First-principles data

Formula & Space group & Theory & Remark & Result \\
\hline
Hf$_2$CrNi & P4/mmm, #123 & r²SCAN & - & net moment per formula unit 1.51 μB \\
HfMoFe$_5$Al$_3$ & C2/m, #12 & r²SCAN & - & net magnetisation 0.00 μB per formula unit \\
La$_2$SnO & P3$_1$21, #152 & r²SCAN & - & net magnetic moment 0.00 μB per formula unit \\
TlLa$_2$NiO$_6$ & P2$_1$/c, #14 & r²SCAN+U & - & net moment per formula unit 1.0 μB \\
CrCo$_2$Ga & I4/mmm, #139 & PBEsol & another spin order may be lower & net magnetisation 3.01 μB per formula unit \\
MnFe$_4$Ni$_5$ & P4/m, #83 & BLYP & another spin order may be lower & total magnetic moment 17.14 μB/formula unit \\
Hf$_2$SiO$_6$ & C2/c, #15 & r²SCAN & - & total spin moment per formula unit 0.00 μB \\
TiAuIn & P6$_3$/mmc, #194 & r²SCAN & - & net moment per formula unit 0.00 μB \\
LiNb$_6$C$_5$O$_2$ & R$\bar{3}$m, #166 & r²SCAN & - & net magnetisation 0.00 μB per formula unit \\
O'-form P$_2$O$_5$ & - & r²SCAN & - & magnetic moment 0.00 μB/formula unit \\
La$_3$Pt$_3$Bi$_4$ & I$\bar{4}$3d, #220 & r²SCAN+rVV10 & - & total magnetic moment per formula unit 0.00 μB \\
Ni$_{12}$Ga$_4$C$_3$ & Im$\bar{3}$m, #229 & r²SCAN & - & net magnetic moment 0.00 μB per formula unit \\
V12CoGa3 & Pmmm & r²SCAN & - & total magnetic moment per formula unit 0.00 μB \\
Ca2FeAlO5 & Ima2 & PBE+U & - & net magnetisation 0.00 μB per formula unit \\
Pt$_4$NiHg & P4/mmm, #123 & r²SCAN & doubtful; another spin order may be lower & total magnetic moment per formula unit 1.74 μB \\
LaIrSi & I4$_1$md, #109 & PBE & - & net magnetic moment 0.00 μB/formula unit \\
MgV$_2$O$_6$ & P$\bar{1}$, #2 & r²SCAN & - & net moment per formula unit 0.00 μB \\
SrInAlTe$_4$ & P4/nbm, #125 & r²SCAN & - & net magnetic moment 0.00 μB/formula unit \\
dolerophanite (Cu$_2$O(SO$_4$)) & - & vdW-DF2 & in its own antiferromagnetic order & total magnetic moment per formula unit 0.00 μB \\
RuZn & P4/nmm, #129 & r²SCAN & - & net moment 0.00 μB/formula unit \\
CsLiSnF$_6$ & F$\bar{4}$3m, #216 & r²SCAN+rVV10 & - & magnetic moment 0.00 μB per formula unit \\
EuNi$_5$As$_3$ & Cmcm, #63 & r²SCAN & the magnetic order is undecided & magnetic moment per formula unit 0.00 μB \\
PtAs$_2$ & R$\bar{3}$m, #166 & r²SCAN+rVV10 & - & total spin moment per formula unit 0.00 μB \\
Ba$_2$YInTe$_5$ & Cmc2$_1$, #36 & r²SCAN & - & net moment per formula unit 0.00 μB \\